Mo3AlGe3Si2 (C2) by r2SCAN => cell volume (Z = 2) 259.9 Å³, volume per atom 14.44 Å³